Computed values

Calculations on Ca3BiSb (space group Pmmn, #59) with r²SCAN+rVV10 yield a magnitude of the Sb quadrupole coupling constant of 53.7 MHz and a max. NQR freq. (Sb) of 16.1 MHz.
Calculations on Ba3OsN3 (space group P63/m, #176) with r2SCAN yield a magnitude of the N quadrupole coupling constant of 0.574 MHz and a max. NQR freq. (N) of 0.490 MHz.
Calculations on CaLa2Ni6 (space group P6/mmm, #191) with r2SCAN yield a magnitude of the La quadrupole coupling constant of 50.6 MHz, a max. NQR freq. (La) of 10.8 MHz, a principal EFG component V_zz at the Ni site of -1.70 ×10²¹ V/m², a quadrupole asymmetry parameter for nickel of 0.82, a magnitude of the Ni quadrupole coupling constant of 6.66 MHz and a max. NQR freq. (Ni) of 3.69 MHz.
With r²SCAN+rVV10, we obtain for TlTmCdCl6 (space group P-31c, #163) a magnitude of the Cl quadrupole coupling constant of 10.9 MHz and a max. NQR freq. (Cl) of 5.76 MHz.
With r2SCAN, we obtain for Ba4La2Ti3Nb2O18 (space group R-3m) a magnitude of the Nb quadrupole coupling constant of 72.8 MHz and a max. NQR freq. (Nb) of 12.1 MHz.
With r²SCAN+U, we obtain for CaLaCuGaO5 (space group Cm, #8) a magnitude of the La quadrupole coupling constant of 54.5 MHz, a max. NQR freq. (La) of 11.5 MHz, a principal EFG component V_zz at the Cu site of -11.5 ×10²¹ V/m², a quadrupole asymmetry parameter for copper of 0.13, a magnitude of the Cu quadrupole coupling constant of 61.3 MHz and a max. NQR freq. (Cu) of 30.7 MHz.
With r2SCAN, we obtain for CuAu8Ge2 (space group C2/m, #12) a magnitude of the Ge quadrupole coupling constant of 3.35 MHz and a max. NQR freq. (Ge) of 0.555 MHz.
Calculations on Mn3ZnGa2 (space group P4/mmm, #123) with r2SCAN yield a magnitude of the Ga quadrupole coupling constant of 12.1 MHz and a max. NQR freq. (Ga) of 6.07 MHz.
With r2SCAN, we obtain for Mg2Pt3Ga2 (space group R-3m, #166) a magnitude of the Ga quadrupole coupling constant of 32.4 MHz and a max. NQR freq. (Ga) of 16.2 MHz.
With r2SCAN, we obtain for La2MgPt4Sb3 (space group P-4m2, #115) a magnitude of the Mg quadrupole coupling constant of 0.258 MHz and a max. NQR freq. (Mg) of 0.077 MHz.
Calculations on BaHfN2 (space group P4/nmm, #129) with r2SCAN yield a magnitude of the Hf quadrupole coupling constant of 580 MHz and a max. NQR freq. (Hf) of 124 MHz.
Calculations on strontium chromate(VI) (space group Cmcm, #63) with r2SCAN yield a magnitude of the Cr quadrupole coupling constant of 2.56 MHz and a max. NQR freq. (Cr) of 1.32 MHz.
With r2SCAN, we obtain for BaSrPtAg (space group Amm2, #38) a magnitude of the Sr quadrupole coupling constant of 23.8 MHz, a max. NQR freq. (Sr) of 3.83 MHz, a principal EFG component V_zz at the Ag site of 9.76 ×10²¹ V/m² and a quadrupole asymmetry parameter for silver of 0.05.
With r2SCAN, we obtain for TmCo4B4 (space group P42/nmc, #137) a magnitude of the B quadrupole coupling constant of 0.545 MHz and a max. NQR freq. (B) of 0.282 MHz.
Calculations on Rb2TiSeS2 (space group Cmcm, #63) with r²SCAN+rVV10 yield a magnitude of the S quadrupole coupling constant of 3.25 MHz and a max. NQR freq. (S) of 1.81 MHz.
With r²SCAN+U, we obtain for NH4VP2O7 (space group P21/c, #14) a magnitude of the V quadrupole coupling constant of 10.6 MHz and a max. NQR freq. (V) of 2.26 MHz.
Calculations on CaV2Ru3 (space group P4/mmm) with r2SCAN yield a magnitude of the V quadrupole coupling constant of 0.640 MHz and a max. NQR freq. (V) of 0.137 MHz.
With r2SCAN, we obtain for ZrMnCoP2 (space group I-4m2, #119) a magnitude of the Mn quadrupole coupling constant of 2.82 MHz, a max. NQR freq. (Mn) of 0.846 MHz, a principal EFG component V_zz at the Co site of 0.58 ×10²¹ V/m², a quadrupole asymmetry parameter for cobalt of 0.00, a magnitude of the Co quadrupole coupling constant of 5.92 MHz and a max. NQR freq. (Co) of 1.27 MHz.
With r2SCAN, we obtain for NaEuTiNbO6F (space group Imma, #74) a magnitude of the Ti quadrupole coupling constant of 25.4 MHz, a max. NQR freq. (Ti) of 5.33 MHz, a principal EFG component V_zz at the Nb site of 4.92 ×10²¹ V/m², a quadrupole asymmetry parameter for niobium of 0.86, a magnitude of the Nb quadrupole coupling constant of 38.1 MHz and a max. NQR freq. (Nb) of 5.95 MHz.
With r²SCAN+U, we obtain for AlCrWO6 (space group P-31c, #163) a magnitude of the O quadrupole coupling constant of 2.83 MHz and a max. NQR freq. (O) of 0.773 MHz.
Calculations on Ta2Co2In (space group P4/mbm, #127) with r2SCAN yield a magnitude of the Co quadrupole coupling constant of 53.7 MHz, a max. NQR freq. (Co) of 11.1 MHz, a principal EFG component V_zz at the In site of 8.81 ×10²¹ V/m², a quadrupole asymmetry parameter for indium of 0.00, a magnitude of the In quadrupole coupling constant of 164 MHz and a max. NQR freq. (In) of 27.4 MHz.
Calculations on Cu2TiSn (space group Pmmn, #59) with r2SCAN yield a magnitude of the Ti quadrupole coupling constant of 6.56 MHz, a max. NQR freq. (Ti) of 1.40 MHz, a principal EFG component V_zz at the Sn site of 11.6 ×10²¹ V/m² and a quadrupole asymmetry parameter for tin of 0.69.
Calculations on Y2RhAl4Ge2 (space group I4/mmm) with r2SCAN yield a magnitude of the Al quadrupole coupling constant of 14.2 MHz, a max. NQR freq. (Al) of 3.79 MHz and a principal EFG component V_zz at the Ge site of -0.04 ×10²¹ V/m².
Calculations on Co6Pt12Cu (space group R-3, #148) with r2SCAN yield a magnitude of the Cu quadrupole coupling constant of 3.89 MHz and a max. NQR freq. (Cu) of 1.94 MHz.